Simulation summary

tetragonal SnThTe (space group I4/mmm, no. 139); GGA-PBE; unit cell volume: 358.3 Å³; number of atoms in the cell: 12
hexagonal AgTi$_{3}$S$_{3}$ (space group P6$_{3}$/mmc, no. 194); DFT-LDA; cell volume: 248.4 Å³; number of atoms in the cell: 14
La2Au3In5 (space group Cmc21); r²SCAN; unit-cell volume: 960.4 Å³; number of formula units Z: 4
cubic PdPbTe (space group P2$_{1}$3, no. 198); r2SCAN+rVV10; conventional cell volume (Z = 4): 295.3 Å³